First-principles data

orthorhombic In2Au4BiSb (Amm2) by DFT-PBEsol -> unit-cell volume 695.5 Å³, number of formula units Z 4, volume per atom 21.74 Å³